Simulation summary

According to PET-OMat-S (machine-learned potential), Li3Tl2Br5 [#12] has a unit-cell volume of 577.0 Å³ and a number of atoms in the cell of 20. At the SOGGA level, ZrCu3S4 [#215] shows a cell volume (8 atoms) of 160.9 Å³ and a volume per atom of 20.11 Å³. According to MACE-MPA-0 (machine-learned potential), Mg2SnSiO6 [#146] has a unit cell volume (hexagonal axes, 30 atoms) of 310.5 Å³. At the PW91 level, rock-salt PbSe [Fm-3m] shows a volume of the conventional unit cell of 238.8 Å³ and a number of atoms in the cell of 8. According to DFT-PBEsol, MgCN2 [#166] has a volume of the conventional unit cell (hexagonal axes, 12 atoms) of 130.3 Å³. At the PET-OMAD-S (machine-learned potential) level, TaNbV2O10 [P4] shows a unit cell volume of 185.5 Å³, a number of atoms in the cell of 14 and a volume per atom of 13.25 Å³. According to r2SCANh, LaTaON2 [#33] has a volume of the conventional unit cell of 265.0 Å³, a number of formula units Z of 4 and a volume per atom of 13.25 Å³. According to DFT-PBE, In2Sc5AlN8 [P3m1] has a unit cell volume of 229.8 Å³ and a number of atoms in the cell of 16. According to DFT-r2SCAN, Sc6Ni2Ga3Sn [#107] has a volume of the unit cell of 440.2 Å³, a number of atoms in the cell of 24 and a volume per atom of 18.34 Å³. At the vdW-DF level, AlVO3 [#221] shows a unit-cell volume (Z = 1) of 49.09 Å³. According to DFT-PBE, NiPt [#166] has a volume of the conventional unit cell (hexagonal axes) of 81.39 Å³ and a number of atoms in the cell of 6. At the r2SCAN+rVV10 level, SbO2F [#36] shows a volume of the conventional unit cell of 197.3 Å³ and a number of formula units Z of 4. According to DFT (LDA), Ga6P5As [#25] has a unit-cell volume (Z = 1) of 241.3 Å³. At the DFT-r2SCAN level, Ba2ZrSnO6 [#123] shows a unit cell volume of 144.9 Å³, a number of atoms in the cell of 10 and a volume per atom of 14.49 Å³. At the DFT-PBEsol level, FeCo2PdB4 [#2] shows a unit cell volume of 131.1 Å³ and a number of atoms in the cell of 16. According to r2SCAN+rVV10, rocksalt MnO has a volume of the unit cell of 85.12 Å³, a number of formula units Z of 4 and a volume per atom of 10.64 Å³. At the r2SCAN+D4 level, NdOSe [#64] shows a unit cell volume of 474.5 Å³ and a number of formula units Z of 8. At the DFT-PBE level, HfNi4As2 [#136] shows a unit cell volume of 187.7 Å³ and a number of atoms in the cell of 14. At the DFT-r2SCAN level, GeS2 [#92] shows a volume of the conventional unit cell (12 atoms) of 286.6 Å³. According to DFT-PBE, In4BN3As2 [#160] has a unit-cell volume (hexagonal axes) of 568.1 Å³ and a number of atoms in the cell of 30. According to r2SCAN+rVV10, La2IrI [#166] has a cell volume (hexagonal axes) of 761.8 Å³ and a number of atoms in the cell of 24. At the DFT-r2SCAN level, Li4Pa3NpSe8 [#166] shows a unit-cell volume (hexagonal axes) of 1138 Å³, a number of atoms in the cell of 48 and a volume per atom of 23.71 Å³. According to DFT (LDA), CuSnAl [#69] has a conventional cell volume (Z = 8) of 407.0 Å³ and a volume per atom of 16.96 Å³. According to DFT-r2SCAN, Sb2AsBi [#122] has a volume of the unit cell of 443.8 Å³, a number of formula units Z of 4 and a volume per atom of 27.74 Å³.